First-principles data

Formula; Symmetry; Functional; Result
Mn5TiP6O24; P1; r2SCAN+U shifted to the HSE06 gap; "zero-frequency electronic refractive index 1.94; ε_∞ 3.75; n at 589 nm 2.40; double refraction at long wavelengths 0.067; optical birefringence at 589 nm 0.621; direct absorption onset at α = 1 μm⁻¹ 2.06 eV"
VSrOF5; Pbcm; r2SCAN shifted to the HSE06 gap; "zero-frequency electronic refractive index 1.66; ε_∞ 2.75; n at 589 nm 1.68; double refraction at long wavelengths 0.080; optical birefringence at 589 nm 0.087; Abbe number 39"
C15H16Cl4S2Sn; C2/c; r2SCAN+rVV10 shifted to the HSE06 gap; "zero-frequency electronic refractive index 1.88; ε_∞ 3.54; n at 589 nm 2.00; double refraction at long wavelengths 0.280; optical birefringence at 589 nm 0.435; direct absorption onset at α = 1 μm⁻¹ 2.64 eV"
MnCuK2S4; Fddd; r2SCAN shifted to the HSE06 gap; "zero-frequency electronic refractive index 2.70; ε_∞ 7.31; n at 589 nm 2.07; double refraction at long wavelengths 0.674; optical birefringence at 589 nm 0.359; direct absorption onset at α = 1 μm⁻¹ 1.10 eV"
RuNiLi4O6; C2; r2SCAN+U shifted to the HSE06 gap; "zero-frequency electronic refractive index 2.39; ε_∞ 5.69; n at 589 nm 2.64; double refraction at long wavelengths 0.319; optical birefringence at 589 nm 0.474; direct absorption onset at α = 1 μm⁻¹ 2.56 eV"
CoGeOS; P2_1/m; r2SCAN+rVV10 shifted to the HSE06 gap; "zero-frequency electronic refractive index 3.02; ε_∞ 9.12; n at 589 nm 2.68; double refraction at long wavelengths 0.658; optical birefringence at 589 nm 0.391; direct absorption onset at α = 1 μm⁻¹ 1.25 eV"
TmPm3Rb4S8; R-3m; r2SCAN+rVV10 shifted to the HSE06 gap; "zero-frequency electronic refractive index 2.16; ε_∞ 4.67; n at 589 nm 2.27; double refraction at long wavelengths 0.099; optical birefringence at 589 nm 0.127; Abbe number 14"
In5CuS8; F-43m; r2SCAN shifted to the HSE06 gap; "zero-frequency electronic refractive index 2.62; ε_∞ 6.86; n at 589 nm 2.88; direct absorption onset at α = 1 μm⁻¹ 2.07 eV; calculated E_onset − E_g 0.99 eV; direct absorption onset at α = 10 μm⁻¹ 2.93 eV"
TiSrLiF6; Cc; r2SCAN+U shifted to the HSE06 gap; "zero-frequency electronic refractive index 1.46; ε_∞ 2.12; n at 589 nm 1.47; double refraction at long wavelengths 0.006; optical birefringence at 589 nm 0.006; Abbe number 79"
Bi3NaO4Br2; Amm2; r2SCAN shifted to the HSE06 gap+SOC; "zero-frequency electronic refractive index 2.26; ε_∞ 5.09; n at 589 nm 2.36; double refraction at long wavelengths 0.166; optical birefringence at 589 nm 0.196; Abbe number 15"
ZnRbBr3; Cmc2_1; r2SCAN+rVV10 shifted to the HSE06 gap; "zero-frequency electronic refractive index 1.78; ε_∞ 3.16; n at 589 nm 1.81; double refraction at long wavelengths 0.048; optical birefringence at 589 nm 0.053; Abbe number 32"
MoScNa2O4; P2/m; r2SCAN+U shifted to the HSE06 gap; "zero-frequency electronic refractive index 2.03; ε_∞ 4.11; n at 589 nm 2.09; double refraction at long wavelengths 0.164; optical birefringence at 589 nm 0.198; Abbe number 20"